{"formula": "pyrite-type palladium(II) fluoride", "xc": "r2SCAN", "nearest neighbours (Pd–F) [Å]": 2.18}
{"formula": "C₁₅H₁₉NO", "sg": "P1̄", "xc": "r²SCAN+rVV10", "nearest neighbours (H–N) [Å]": 1.03, "nearest neighbours (C–H) [Å]": 1.08, "nearest neighbours (C–O) [Å]": 1.24, "nearest neighbours (C–C) [Å]": 1.33}
{"formula": "Ag₃Zn₂", "sg": "Fdd2", "xc": "r2SCAN", "nearest neighbours (Ag–Zn) [Å]": 2.69}
{"formula": "HfAuSi", "sg": "Cmcm", "xc": "r2SCAN", "nearest neighbours (Si–Si) [Å]": 2.34, "nearest neighbours (Au–Si) [Å]": 2.48, "nearest neighbours (Hf–Si) [Å]": 2.71}